Computed values

Q: What does r²SCAN give for rhombohedral LaMg2Ni9 (R-3m) (remark: metallic, and in good metals electrons carry most of the heat)?
A: The Pugh's ductility index (B/G) is 2.16, the compressional wave velocity is 5.53 km s⁻¹, the shear-wave speed c_s is 2.96 km s⁻¹, the average sound velocity is 3.31 km s⁻¹, the Debye temperature is 415 K and the minimal lattice thermal conductivity (k_min) is 1.1 W/(m·K).

Task: estimate the r²SCAN+rVV10 result for SrSn2Cl6·5H2O (C2/c).
Answer: energy above hull (E_hull) 2 meV per atom, cohesive energy 3.62 eV/atom, crystal density 2.95 g/cm^3 and formation energy with SOC -1.356 eV/atom

Task: estimate the r²SCAN result for tetragonal BaAl2Ge2 (I4/mmm).
Answer: average partial charge on barium by Bader partitioning 1.32 e, average partial charge on aluminum by Bader partitioning 1.68 e and average partial charge on germanium by Bader partitioning -2.35 e

Task: estimate the r²SCAN+rVV10 with HSE06 band edges result for a S-site vacancy in orthorhombic InAsS3 (Cmc2_1) (site 4a at 0 0.08 0.34, in the growth that favours it most) (remark: further charges may be stable).
Answer: energy of defect formation with the Fermi level at the gap centre 1.19 eV

Task: estimate the r²SCAN+rVV10 with HSE06 band edges result for R-3m RbLuS2(0001)/Cmcm Ta3N5(001).
Answer: VBO (RbLuS2 relative to Ta3N5) 1.95 eV and CBO (RbLuS2 relative to Ta3N5) 2.95 eV

Q: What does r²SCAN+rVV10 give for PtCrTe4 (P2/m)?
A: The normalized volume derivative of the magnetic moment, (V/M)(dM/dV) is 0.35 and the B is 42.5 GPa.

Q: What does r²SCAN+U ΔSCF, scaled to measurement give for monoclinic Li4Ca3Si2N6 (C2/m)?
A: The estimated position of the lowest-energy 4f–5d absorption of trivalent cerium is 1.69 eV.

Q: What does r²SCAN with HSE06 band edges give for P on Cr's site in SrCrO4 (I41/a) (remark: further charges may be stable)?
A: The (0/1-) level relative to the valence band maximum is 1.95 eV and the (0/1-) level's depth below the conduction band minimum is 1.90 eV.